First-principles data

We ran WC on KSr2AsO (space group P4/mmm) and found that its formation energy from the elements is -1.64 eV per atom.